| Crystal | Symmetry | Theory | Result |
|---|---|---|---|
| NiPdSi | P-62m | DFT-HSE06 | unit cell volume 113.2 Å³; number of formula units Z 3; volume per atom 12.57 Å³ |
| K2BeCl4 | Fd-3m | r2SCAN+rVV10 | volume of the conventional unit cell (56 atoms) 1453 Å³ |
| Ta2NiGe | P-1 | DFT-r2SCAN | volume of the conventional unit cell 121.2 Å³; number of atoms in the cell 8 |
| LiHf2N3 | P-3m1 | DFT (LDA) | cell volume 66.43 Å³; number of formula units Z 1 |